V₂SiO₄ (space group Pmma) | r2SCAN | net moment: 0.00 μB/formula unit
Fe3Co2 (space group I4/mmm) | BEEF-vdW | magnetic moment: 11.33 μB/formula unit
PrRuSi (praseodymium ruthenium silicide) (space group P4/nmm) | r2SCAN (remark: 4f moments left out) | total magnetic moment: 0.00 μB/formula unit
IrVTe₄ (iridium vanadium telluride) (space group Cm) | r2SCAN+rVV10 | net moment per formula unit: 0.00 μB
intermetallic SrCu₂Sn₂ (space group I4/mmm) | r2SCAN | net magnetic moment: 0.00 μB/formula unit
La2GeI2 (space group P-3m1) | r2SCAN+rVV10 | total spin moment: 0.00 μB/formula unit
Lu₂TaO₄(AsO₄) (space group P2/c) | r2SCAN | total spin moment: 0.00 μB/formula unit
Cs₃MgH₅ (cesium magnesium hydride) (space group I4/mcm) | PBE | net moment per formula unit: 0.00 μB
KDy(CO₃)₂ (space group C2/c) | r2SCAN+rVV10 (remark: 4f moments left out) | net magnetic moment: 0.00 μB/formula unit
La₂CoAgC (lanthanum cobalt silver carbide) (space group P4/mmm) | r2SCAN | total spin moment: 0.00 μB per formula unit
Li₂MgSiO₄ (space group I4̄) | HSE06 | magnetic moment per formula unit: 0.00 μB
InNb₃O₉ (indium niobium oxide) (space group P2₁) | r2SCAN | net magnetic moment: 0.00 μB/formula unit
Bi₁₀Cu₁₁Sb₂S₂₃ (space group Pm) | r2SCAN | magnetic moment: 0.00 μB/formula unit
Na₃Mn₂PdO₆ (sodium manganese palladium oxide) (space group C2/m) | r2SCAN (remark: another spin order may be lower) | total magnetic moment: 9.0 μB per formula unit
Ni₃GeS₅ (space group P3̄m1) | r2SCAN+rVV10 | total spin moment: 1.50 μB/formula unit
BeSi3As2 (space group I-4m2) | r2SCAN | magnetic moment: 0.00 μB per formula unit